DFT results

## NiPt5Co2 (I4/mmm, No. 139)
vdW-DF-cx results
remark: another spin order may be lower
M_tot per f.u.: 6.29 μB

## MgNiMnF6 (Pna2_1, No. 33)
r2SCAN+U results
remark: the magnetic order is undecided
M_tot per f.u.: 3.00 μB

## BaRuGeO6 (P312, No. 149)
TASK results
remark: other calculations of this phase find no net moment
M_tot per f.u.: 2.00 μB

## CaHf2Ir3 (P4/mmm, No. 123)
r²SCAN results
M_tot per f.u.: 0.05 μB

## Ti3Au4Al2 (P-3m1, No. 164)
r²SCAN results
M_tot per f.u.: 1.96 μB

## HfRu8Si7 (Pm-3m, No. 221)
r²SCAN results
M_tot per f.u.: 0.00 μB

## L12 Pd3Mn (Pm-3m, No. 221)
r²SCAN results
remark: other calculations of this phase find no net moment
M_tot per f.u.: 4.95 μB

## cubic antiperovskite Ba3SnN
r2SCAN+rVV10 results
M_tot per f.u.: 0.78 μB